First-principles data

According to r²SCAN, Be₂Cd₂SeTe₃ (Amm2, no. 38) has a lowest optical phonon at the zone centre (negative if imaginary) of 37.59 cm⁻¹, a mean lattice thermal conductivity at 300 K of 6.308 W/(m K) and a mean lattice thermal conductivity at 300 K with a single isotope of each element of 6.508 W/(m K).

At the r2SCAN+D3(BJ) level, tellurobismuthite (Bi₂Te₃) (uniaxial [112̄0] strain of +3%, laterally clamped) shows a lowest optical phonon at the zone centre (negative if imaginary) of 35.92 cm⁻¹.

According to r2SCAN+D3(BJ), PtTe (R3̄m, no. 166) (ε_[11̄00] = +2.4%, uniaxial) has a lowest optical phonon at the zone centre (negative if imaginary) of 86.86 cm⁻¹.

At the GGA-PBEsol level, KN₃ (R3̄m, no. 166) shows a lowest optical phonon at the zone centre (negative if imaginary) of 128.3 cm⁻¹, a mean electronic relative permittivity of 2.232, a long-wavelength refractive index (mean over directions) of 1.494 and a birefringence (extraordinary less ordinary index) of 0.384. Experiment gives KN3 (I4/mcm) an electronic permittivity of 2.3 and a size of the birefringence of 0.14 (at 589 nm, approximate value).

At the rVV10 level, SnGe₃S₄ (Pm, no. 6) shows a lowest optical phonon at the zone centre (negative if imaginary) of 40.69 cm⁻¹.

At the r²SCAN level, TaW₂Ti (Imm2, no. 44) (cell parameters taken from TaW₂Mo) shows a lowest optical phonon at the zone centre (negative if imaginary) of 134.9 cm⁻¹.

According to r2SCAN+D3(BJ), Sb₄O₂S₂TeSe (Cm, no. 8) has a lowest optical phonon at the zone centre (negative if imaginary) of 22.17 cm⁻¹.

According to PET-OMat-S (machine-learned potential), Ti₆Nb₂VZn₃ (Cmmm, no. 65) has a lowest optical phonon at the zone centre (negative if imaginary) of 51.51 cm⁻¹.

At the rev-vdW-DF2 level, h-BN (+1.5% [11̄00]/[0001] shear strain) (remark: doubtful: the cell isn't fully relaxed) shows a lowest optical phonon at the zone centre (negative if imaginary) of 79.95 cm⁻¹.

According to r2SCAN+D3(BJ)-ATM, CuAlS₂ (P6₃/mmc, no. 194) (ε_[112̄0] = +1.2%, uniaxial) has a lowest optical phonon at the zone centre (negative if imaginary) of 22.88 cm⁻¹, a mean electronic relative permittivity of 6.275 and a long-wavelength refractive index (mean over directions) of 2.505. Experiment gives unstrained CuAlS2 (chalcopyrite, I-42d) a refractive index of 2.4.

According to HSE06, Ba₂Ag (P3̄m1, no. 164) has a lowest optical phonon at the zone centre (negative if imaginary) of 52.68 cm⁻¹.

According to MACE-MPA-0 (machine-learned potential), VRhSb (F4̄3m, no. 216) (external pressure of 5 GPa) has a lowest optical phonon at the zone centre (negative if imaginary) of 158.6 cm⁻¹.

At the PET-MAD-S 1.6 (machine-learned potential) level, PbO₂ (I4₁/amd, no. 141) (biaxially strained by +1.5% in the (100) plane) shows a lowest optical phonon at the zone centre (negative if imaginary) of 86.62 cm⁻¹.

At the GGA-PBEsol level, YNi₂SiP (I4mm, no. 107) shows a lowest optical phonon at the zone centre (negative if imaginary) of 153.5 cm⁻¹.

According to PET-OMAD-S (machine-learned potential), Na₂ZnSiTe₄ (I4̄, no. 82) has a lowest optical phonon at the zone centre (negative if imaginary) of 25.39 cm⁻¹.

At the r2SCAN+D3(BJ) level, YScO3 (Pnma) shows a lowest optical phonon at the zone centre (negative if imaginary) of 95.87 cm⁻¹, a mean electronic relative permittivity of 4.349 and a long-wavelength refractive index (mean over directions) of 2.086.